According to r²SCAN+rVV10 with HSE06 band edges, BaMg₂Bi₂(101̄1) covered by PbBr₂(100) has a hole barrier from PbBr₂ into BaMg₂Bi₂ of -3.23 eV. At the r²SCAN+rVV10 with HSE06 band edges level, GaP(100) covered by RbLaO₂(101̄4), coincidence cell 2 shows a hole barrier from RbLaO₂ into GaP of -2.49 eV and an electron barrier from GaP into RbLaO₂ of 0.0476 eV. According to r²SCAN+rVV10 with HSE06 band edges, HoN(100) covered by Ag₂SiS₃(001) (remark: 4f levels left out) has a hole barrier from Ag₂SiS₃ into HoN of -1.59 eV and an electron barrier from HoN into Ag₂SiS₃ of 0.0883 eV. According to r²SCAN+rVV10 with HSE06 band edges, tetragonal PbTiO₃(100) covered by ZnSb(100) has a hole barrier from ZnSb into PbTiO₃ of 0.84 eV. At the r²SCAN+rVV10 with HSE06 band edges level, P63/mmc LaSeF(0001) on R3m Sb2TeSe2(0001) shows a hole barrier from LaSeF into Sb₂TeSe₂ of 0.405 eV and an electron barrier from Sb₂TeSe₂ into LaSeF of 2.35 eV. At the r²SCAN+rVV10 with HSE06 band edges level, P-62m SrP(10-10) on Immm LiC(101) shows a hole barrier from SrP into LiC of 3.49 eV and an electron barrier from LiC into SrP of -0.02 eV. According to r²SCAN+rVV10 with HSE06 band edges, Bi₂In₄S₉(001) covered by AlGaAs₂(100) [zincblende (110)] has a hole barrier from AlGaAs₂ into Bi₂In₄S₉ of 1.12 eV. According to r²SCAN+rVV10 with HSE06 band edges, Fddd Ag2SeO4(011) on P31c Ge3N4(10-10) has a hole barrier from Ag₂SeO₄ into Ge₃N₄ of -0.649 eV and an electron barrier from Ge₃N₄ into Ag₂SeO₄ of -2.44 eV. According to r²SCAN+rVV10 with HSE06 band edges, CdZnTe₂(112) [zincblende (110)] covered by SnS₂(0001) has a hole barrier from SnS₂ into CdZnTe₂ of -1.82 eV and an electron barrier from CdZnTe₂ into SnS₂ of -1.07 eV. According to r²SCAN+rVV10 with HSE06 band edges, PdSe₂(001) covered by SrCl₂(111) has a hole barrier from SrCl₂ into PdSe₂ of -2.99 eV. At the r²SCAN+rVV10 with HSE06 band edges level, Cs₂S(100) covered by CuInS₂(103) shows a hole barrier from CuInS₂ into Cs₂S of 0.02 eV and an electron barrier from Cs₂S into CuInS₂ of -2.01 eV. At the r²SCAN+rVV10 with HSE06 band edges level, cubic C(110) covered by Si₂CN₄(100) shows a hole barrier from Si₂CN₄ into C of -1.30 eV. According to r²SCAN+rVV10 with HSE06 band edges, Cu₂ZnSnS₄(001) covered by CaHCl(001), coincidence cell 2 has a hole barrier from CaHCl into Cu₂ZnSnS₄ of -2.09 eV and an electron barrier from Cu₂ZnSnS₄ into CaHCl of 1.50 eV. According to r²SCAN+rVV10 with dielectric-dependent hybrid r²SCAN band edges, AgAlTe₂(110) covered by ZnSnSb₂(110) (remark: not checked against measurements) has a hole barrier from ZnSnSb₂ into AgAlTe₂ of 1.02 eV and an electron barrier from AgAlTe₂ into ZnSnSb₂ of -0.94 eV. According to HSE06 hybrid DFT, ZnSnP₂(110) covered by AlP(110), coincidence cell 4 (remark: this method missed its lab check) has a hole barrier from AlP into ZnSnP₂ of -0.82 eV and an electron barrier from ZnSnP₂ into AlP of -0.28 eV. At the r²SCAN+rVV10 with HSE06 band edges level, InAs(110) covered by Bi₂Se₃O₁₀(111̄) shows a hole barrier from Bi₂Se₃O₁₀ into InAs of -2.26 eV.